BaHBr2 (P2/m) | N12 | cell volume V: 228.5 Å³ | number of formula units Z: 2 | volume per atom: 28.56 Å³